DFT results

HfZr4Co5 (P4/mmm) by r2SCAN with spin–orbit coupling -> magnetic anisotropy energy -0.015 meV per magnetic atom, spin magnetisation 0.36 T